First-principles data

## Sr$_{2}$Ni(SeO$_{3}$)$_{3}$ (P$\bar{1}$)
r2SCAN+U results
gap slope with pressure: -11.2 meV/GPa
calculated gap slope with log volume: 0.54 eV
calculated least direct gap slope with log volume: 0.40 eV
log moment slope with log volume: -0.01
hydrostatic bulk modulus: 48.3 GPa

## C$_{30}$H$_{24}$N$_{10}$O$_{2}$ (P$\bar{1}$)
r2SCAN+rVV10 results
formation energy: -0.04 eV per atom

## AgRhSnS$_{4}$ (Imma)
r²SCAN results
distance to the next valence band: 0.16 eV

## ScGeSbO$_{6}$ (P4$_{2}$nm), vacant antimony site, growth conditions giving the lowest defect formation energy
r2SCAN with HSE06 band edges results
formation energy with Fermi level at valence band top (charge +3): 5.99 eV
formation energy with Fermi level at valence band top (charge +2): 6.52 eV
formation energy with Fermi level at valence band top (charge 0): 8.78 eV
formation energy with Fermi level at valence band top (charge -1): 10.26 eV
formation energy with Fermi level at valence band top (charge -2): 12.37 eV
formation energy with Fermi level at valence band top (charge -4): 16.75 eV

## V$_{3}$WB$_{8}$ (P6/mmm)
GGA-PBEsol results
density of states within about 0.4 eV of the Fermi level: 0.425 states/eV per atom
shear modulus (Hill average): 225.8 GPa
Young's modulus (Hill average): 545.7 GPa
elastic constant C11: 672.9 GPa
elastic constant C12: 146.4 GPa
elastic constant C13: 172.2 GPa

## CaCr$_{2}$O$_{6}$ (C2/m)
r2SCAN+U shifted to the HSE06 gap results
refractive index at 589 nm (along c): 2.04
refractive index at 589 nm (perpendicular to the bc plane): 2.24
refractive index at 589 nm (along b): 2.26

## CuZn6Ga (P4/mmm)
r²SCAN results
colour CIELAB (L*): 94
colour CIELAB (a*): 2
colour CIELAB (b*): 8
colour CIELAB (C*): 9

## Li$_{7}$Cu (Fm$\bar{3}$m)
r²SCAN results
density of states within about 0.2 eV of the Fermi level: 0.407 states/eV per atom

## Ca$_{2}$Co$_{3}$Au (R$\bar{3}$m), under biaxial strain of -2% in the (10$\bar{1}$0) plane
GGA-PBEsol results
remark: without LO-TO splitting
highest zone-center phonon: 253 cm⁻¹

## BaLaZn$_{2}$Si$_{2}$ (P$\bar{3}$m1)
r²SCAN results
wavelength (dip in reflectance): 490 nm
reflectance (dip in reflectance): 38 %

## ordered Mg$_{0.8}$Zn$_{0.2}$Ga (P4/mmm)
r²SCAN results
formation energy: -0.06 eV per atom

## FeIn12 (Im-3)
SevenNet-l3i5 (machine-learned potential) results
formation energy: 0.11 eV per atom

## cubic dirubidium telluride
r2SCAN+rVV10 results
electrons per atom (filled shells, Rb 4p): 6.0
band centre from the valence band top (filled shells, Rb 4p): -10.86 eV
electrons per atom (filled shells, Te 5s): 1.8
band centre from the valence band top (filled shells, Te 5s): -8.59 eV
electrons per atom (filled shells, Te 5p): 5.4
band centre from the valence band top (filled shells, Te 5p): -0.23 eV

## Ca5Bi2O2 (P4/mmm), +3.6% biaxial strain in the (001) plane
RS-DDH results
calculated smallest direct gap: 1.423 eV
median energy of the optical transitions: 4.217 eV

## ZrTiWSi$_{2}$ (Cmmm)
r2SCAN+rVV10 results
remark: doubtful: it includes the strain energy of another functional's geometry
formation energy: -0.72 eV per atom

## Ba3CaGe2O8 (P-3m1)
HSE results
calculated smallest direct gap: 6.052 eV

## orthorhombic Cu$_{3}$Sn (100) on TiSi$_{2}$ (001) [Fddd]
r2SCAN+rVV10 results
work of separation: 2.56 J/m²
shortest distance across: 2.40 Å
contact potential: 1.10 eV

## Sr$_{4}$N$_{2}$HCl (R$\bar{3}$m)
PET-OMAD-S (machine-learned potential) results
remark: without LO-TO splitting
highest zone-center phonon: 775 cm⁻¹

## Mg$_{2}$In$_{2}$S$_{2}$Se$_{3}$ (P$\bar{3}$m1)
PET-OMat-S+D3(BJ) (machine-learned potential) results
lowest optical phonon at the zone centre (negative if imaginary): 23.80 cm⁻¹

## ScCo2NiC (P4/mmm)
r²SCAN results
volume: 11.4 Å³ per atom

## BaBe(PO$_{4}$)F (Cc)
r2SCAN0 results
formation energy: -3.26 eV per atom

## UPt$_{2}$Si$_{2}$ (I4/mmm)
HSE results
largest spin moment on one atom: 2.423 μB
measured: UPt2Si2 (P4/nmm): ordered moment 1.67 μB (for U)

## Rb$_{2}$ScU$_{2}$S$_{6}$ (C2/m)
r2SCAN+rVV10 results
magnetic moment: 0.45 μB per atom

## SbSeS$_{5}$ (P1)
r2SCAN+rVV10 results
shear modulus: 4.7 GPa
Young's modulus: 12.0 GPa
Poisson ratio: 0.28
density: 3.03 g/cm³
hydrostatic bulk modulus: 8.9 GPa
universal anisotropy index: 3.9